Q: What does PET-OMat-S (machine-learned potential) give for BeTe (Fm-3m)?
A: The energy relative to the zinc blende structure is 512.4 meV/atom.